DFT results

Cu2Cd3P4O16 (space group P1, triclinic) by r2SCAN+U => lattice thermal conductivity along a at 300 K by the Boltzmann equation in r2SCAN+U 1.85 W/(m K), lattice thermal conductivity along b at 300 K by the Boltzmann equation in r2SCAN+U 1.66 W/(m K), lattice thermal conductivity along c at 300 K by the Boltzmann equation in r2SCAN+U 2.18 W/(m K), lattice thermal conductivity in its best direction at 300 K by the Boltzmann equation in r2SCAN+U 2.55 W/(m K), free path beyond which half of the heat is carried at 300 K by the Boltzmann equation in r2SCAN+U 27.2 nm, mean lattice thermal conductivity with one isotope of each element at 300 K by the Boltzmann equation in r2SCAN+U 1.96 W/(m K)